Simulation summary

- GeSSe [P3m1]: PBE+D3(BJ) unit cell volume (Z = 1) 62.34 Å³, volume per atom 20.78 Å³
- CrWN2 [P-62m]: PBEsol unit cell volume 109.9 Å³, number of atoms in the cell 12
- Au2Ge2S5 [P-3m1]: PBE unit cell volume 168.9 Å³, number of formula units Z 1, volume per atom 18.76 Å³
- calcium scandate [Cmcm]: PET-OMAD-S (machine-learned potential) unit cell volume 326.8 Å³, number of atoms in the cell 28, volume per atom 11.67 Å³
- NaNCO [R3m]: LDA unit cell volume (hexagonal axes) 155.9 Å³, number of atoms in the cell 12, volume per atom 12.99 Å³
- AgMnF3 [Pm-3m]: PET-OMat-S (machine-learned potential) unit cell volume (Z = 1) 74.04 Å³, volume per atom 14.81 Å³
- HgBe7Te8 [P3m1]: r2SCAN+rVV10 unit cell volume 382.2 Å³, number of formula units Z 1
- Ta3Ru [P4/mmm]: OFR2 unit cell volume (4 atoms) 66.43 Å³
- LiBiF4 [I41/a]: r2SCAN unit cell volume 311.5 Å³, number of atoms in the cell 24, volume per atom 12.98 Å³
- AgBi2 [C2/m]: r2SCAN+rVV10 unit cell volume (6 atoms) 163.1 Å³, volume per atom 27.18 Å³
- In7P2As2Sb3 [I-4m2]: PET-MAD-S 1.6 (machine-learned potential) unit cell volume (28 atoms) 846.5 Å³
- Ga3P2Sb [P-4m2]: r2SCAN+SOC unit cell volume (12 atoms) 274.5 Å³